Computed values

Formula & Symmetry & Case & Theory & Remark & Result \\
\hline
orthorhombic AlGaN$_2$ (110) [wurtzite (10-10)]/trigonal Se (10$\bar{1}$0) interface, fit 2 & - & - & r2SCAN+rVV10 & - & work per unit area to separate the interface into two free surfaces 0.627 J m-2; shortest distance across the interface 2.49 Å; interface dipole 0.345 eV \\
orthorhombic Ti$_3$In$_2$Ga & Cmmm & - & r2SCAN meta-GGA & metallic, and in good metals electrons carry most of the heat & B/G 1.59; speed of sound (longitudinal) 5.19 km/s; transverse acoustic velocity 3.04 km/s; mean sound velocity v$_m$ 3.37 km/s; T$_{Debye}$ 383 K; κ$_{min}$ 0.92 W m⁻¹ K⁻¹ \\
triclinic C$_{28}$H$_{14}$F$_2$N$_4$ & P$\bar{1}$ & - & r2SCAN+D3(BJ) & - & D$_{calc}$ 1.461 g/cm^3; mean distance to the closest neighbouring atom 1.183 Å; cell parameter a 7.084 Å; lattice parameter b 7.956 Å; cell length c 9.856 Å; average first-shell bond length around the F site 1.326 Å \\
orthorhombic RbZnCl$_3$ & Cmc2$_1$ & - & r2SCAN+rVV10 shifted to the HSE06 gap & - & refractive index along the a axis at 589 nm 1.72; RI at 589 nm (along b) 1.68; refractive index at 589 nm for light polarized along c 1.69 \\
trigonal LaHBrI & P$\bar{3}$m1 & - & G0W0+BSE & doubtful & exciton binding energy (lowest direct state) 0.488 eV; index of refraction at 589 nm (excitons included) 2.178 \\
trigonal Tl$_3$Y(BO$_3$)$_2$ & P$\bar{3}$m1 & - & r2SCAN meta-GGA & - & closest B–O contact distance 1.38 Å; closest Y–O contact distance 2.25 Å; closest Tl–O contact distance 2.85 Å \\
wurtzstannite Cu$_2$HgGeS$_4$ & - & - & r2SCAN meta-GGA & - & centre of the most intense infrared absorption band 359 cm^-1; highest infrared intensity among the vibrational modes 324 km/mol; ΣI_IR 1866 km/mol; maximum polar LO phonon wavenumber 392 cm^-1 \\
triclinic AgP$_{15}$ & P$\bar{1}$ & T = 600 K & r2SCAN+rVV10 & - & cubic-to-harmonic force ratio in percent at classical thermal displacements 21; percentage contribution of four-phonon processes to the scattering of heat-carrying phonons 13; percent of lattice heat conduction due to interband phonon tunneling 17 \\